- tetragonal ScMnCo2C (P4/mmm): DFT-r2SCAN energy above the convex hull 208 meV/atom, atomization energy per atom 5.00 eV/atom, electronic DOS g(E_F) 0.38 per eV per atom, Sommerfeld constant without mass enhancement 4.45 mJ/(mol K²), crystal density 6.51 g/cm^3
- orthorhombic Pt2Sb (Cmc2_1): DFT-r2SCAN energy above the convex hull 57 meV/atom, atomization energy per atom 4.92 eV/atom, electronic DOS g(E_F) 0.46 per eV per atom, Sommerfeld constant without mass enhancement 3.27 mJ/(mol K²), crystal density 15.4 g/cm^3, DFT+SOC formation energy -0.237 eV/atom
- tetragonal Mg2ZrRh (I4/mmm): DFT-r2SCAN energy above the convex hull 59 meV/atom, atomization energy per atom 4.02 eV/atom, electronic DOS g(E_F) 0.47 per eV per atom, Sommerfeld constant without mass enhancement 4.44 mJ/(mol K²), crystal density 5.18 g/cm^3
- orthorhombic Sc3GaAl3 (Imm2): DFT-r2SCAN energy above the convex hull 65 meV/atom, atomization energy per atom 4.18 eV/atom, electronic DOS g(E_F) 0.50 per eV per atom, Sommerfeld constant without mass enhancement 8.19 mJ/(mol K²), crystal density 3.55 g/cm^3
- rhombohedral ScTiP2 (R-3m), at 20 GPa: PBEsol+DMFT γ_el 4.904 mJ/(mol K²)
- monoclinic La2Ru2Si2B (C2/m): DFT-r2SCAN energy above the convex hull 3 meV/atom, atomization energy per atom 5.96 eV/atom, electronic DOS g(E_F) 0.44 per eV per atom, Sommerfeld constant without mass enhancement 7.21 mJ/(mol K²), crystal density 6.61 g/cm^3
- Sr3Pd2Sn2 (Pbcm): DFT-r2SCAN energy above the convex hull 0.0 meV/atom, atomization energy per atom 3.68 eV/atom, electronic DOS g(E_F) 0.36 per eV per atom, Sommerfeld constant without mass enhancement 5.88 mJ/(mol K²), crystal density 6.04 g/cm^3, DFT+SOC formation energy -0.809 eV/atom
- tetragonal VCuZn6 (P4/mmm): PBEsol+DMFT γ_el 22.408 mJ/(mol K²)